r²SCAN run on Zr6IrSb2 in P-62m finished: energy above the convex hull = 0.0 meV atom⁻¹, atomisation energy per atom = 5.94 eV/atom, electronic density of states at the Fermi level N(E_F) = 0.62 per eV per atom, bare Sommerfeld coefficient = 13.14 mJ/(mol K²), density = 8.30 g/cm3, formation energy with SOC = -0.788 eV/atom
r²SCAN run on La2RhGa in P2_1/m finished: energy above the convex hull = 39 meV atom⁻¹, atomisation energy per atom = 4.75 eV/atom, electronic density of states at the Fermi level N(E_F) = 0.74 per eV per atom, bare Sommerfeld coefficient = 6.96 mJ/(mol K²), density = 7.13 g/cm3